Calculated properties

* Ta5Re3 (space group P4/mmm, #123): r2SCAN meta-GGA total magnetic moment per atom 0.00 μ_B/atom